DFT results

At the HSE06+D3 level, AsOCl (P4/nmm) (remark: doubtful: two programs disagree under rev-vdW-DF2) shows a c-axis length of 7.871 Å.